rev-vdW-DF2 predicts that a two-dimensional crystal of 1T-PtSe₂ (4L) has a WF of 5.00 eV. r2SCAN predicts that ordered CuIn₀.₅Al₀.₅SeS (P1, no. 1) (remark: signs depend on the cell's orientation) has a piezoelectric coefficient d31 of 0.3 pC/N, a piezoelectric coefficient d32 of -0.2 pC/N, a piezoelectric coefficient d33 of -0.1 pC/N, a piezoelectric coefficient d34 of 0.1 pC/N, a piezoelectric coefficient d35 of 0.3 pC/N and a piezoelectric coefficient d36 of -4.5 pC/N. PBEsol gives TiFeCoSi (F-43m) (remark: without LO-TO splitting) a maximum zone-center phonon frequency (no LO-TO splitting) of 336 cm-1. r2SCAN+rVV10 shifted to the HSE06 gap predicts that C₁₈H₂₂N₂O₄ (P1̄, no. 2) has a direct absorption edge (α = 1 μm⁻¹) of 5.39 eV, a calculated excess of the optical onset over the energy gap of 0.13 eV, a direct absorption edge (α = 10 μm⁻¹) of 5.88 eV, a direct optical absorption coefficient α at λ = 589 nm of 0.00 per μm and a limiting efficiency of a 0.5-micrometre-thick solar cell based on the direct absorption spectrum of 0.0 %.